PuMgRuRh [F-43m] by r2SCAN meta-GGA → nearest-neighbour Mg–Ru distance 2.82 Å, nearest-neighbour Pu–Rh distance 2.82 Å, nearest-neighbour Pu–Ru distance 2.82 Å
CdFr2S2 [#72] by r²SCAN+rVV10 → nearest-neighbour Cd–S distance 2.58 Å, nearest-neighbour Fr–S distance 3.59 Å
NpCu2Br6 [#14] by r²SCAN+U+rVV10 → nearest-neighbour Cu–Br distance 2.35 Å, nearest-neighbour Np–Br distance 2.77 Å
Tl2Mn3S6 [C2/m] by r2SCAN meta-GGA → nearest-neighbour Mn–S distance 2.41 Å, nearest-neighbour Tl–S distance 3.14 Å
ScPtAgO4 [#74] by r2SCAN meta-GGA → nearest-neighbour Pt–O distance 2.05 Å, nearest-neighbour Sc–O distance 2.11 Å, nearest-neighbour Ag–O distance 2.24 Å
BeZnS2 [#115] by r2SCAN meta-GGA → nearest-neighbour Be–S distance 2.14 Å, nearest-neighbour Zn–S distance 2.31 Å
PbCu2MnCl8 [P-1] by r²SCAN+U+rVV10 → nearest-neighbour Cu–Cl distance 2.23 Å, nearest-neighbour Mn–Cl distance 2.32 Å, nearest-neighbour Pb–Cl distance 2.87 Å
HgAs2 [#12] by r²SCAN+rVV10 → nearest-neighbour As–As distance 2.44 Å, nearest-neighbour Hg–As distance 2.59 Å
GaZn2Y5 [#140] by r2SCAN meta-GGA → nearest-neighbour Zn–Zn distance 2.50 Å, nearest-neighbour Y–Zn distance 2.96 Å, nearest-neighbour Y–Ga distance 3.13 Å
NiCo4 [#71] by r2SCAN meta-GGA → nearest-neighbour Co–Co distance 2.47 Å, nearest-neighbour Ni–Ni distance 2.47 Å
Cs2BeSiS4 [Fddd] by r²SCAN+rVV10 → nearest-neighbour Si–S distance 2.12 Å, nearest-neighbour Be–S distance 2.13 Å, nearest-neighbour Cs–S distance 3.56 Å
Cs2CoP4O12 [P21/c] by r²SCAN+U → nearest-neighbour P–O distance 1.48 Å, nearest-neighbour Co–O distance 2.08 Å, nearest-neighbour Cs–O distance 3.07 Å
SrY3(BO3)4 [R32] by r2SCAN meta-GGA → nearest-neighbour B–O distance 1.37 Å, nearest-neighbour Y–O distance 2.22 Å, nearest-neighbour Sr–O distance 2.58 Å
Ta [P-421m] by r2SCAN meta-GGA → nearest-neighbour Ta–Ta distance 2.64 Å
FeY6Si2S14 [#143] by r2SCAN meta-GGA → nearest-neighbour Si–S distance 2.10 Å, nearest-neighbour Fe–S distance 2.52 Å, nearest-neighbour Y–S distance 2.71 Å
K2NiF4-type Rb2MgF4 [I4/mmm] by r2SCAN meta-GGA → nearest-neighbour Mg–F distance 1.99 Å, nearest-neighbour Rb–F distance 2.85 Å
double perovskite FeSr2SbO6 [#14] by r²SCAN+U → nearest-neighbour Sb–O distance 1.98 Å, nearest-neighbour Fe–O distance 2.02 Å, nearest-neighbour Sr–O distance 2.55 Å
SnLiCsBr6 [#149] by r²SCAN+rVV10 → nearest-neighbour Sn–Br distance 2.62 Å, nearest-neighbour Li–Br distance 2.70 Å, nearest-neighbour Cs–Br distance 3.56 Å
Zr7P4 [#12] by r2SCAN meta-GGA → nearest-neighbour Zr–P distance 2.59 Å
Fe2Cr3O12 [Pbcn] by r²SCAN+U → nearest-neighbour Cr–O distance 1.63 Å, nearest-neighbour Fe–O distance 1.96 Å
CuI [P4/nmm] by r²SCAN+rVV10 → nearest-neighbour Cu–I distance 2.64 Å
Zn3MgSr [#131] by r2SCAN meta-GGA → nearest-neighbour Zn–Zn distance 2.59 Å, nearest-neighbour Mg–Zn distance 2.70 Å, nearest-neighbour Sr–Zn distance 3.32 Å
CrGeVO6 [#102] by r²SCAN+U → nearest-neighbour V–O distance 1.81 Å, nearest-neighbour Ge–O distance 1.87 Å, nearest-neighbour Cr–O distance 1.94 Å
Y2AgIn [Fm-3m] by r2SCAN meta-GGA → nearest-neighbour Y–Ag distance 3.21 Å, nearest-neighbour Y–In distance 3.21 Å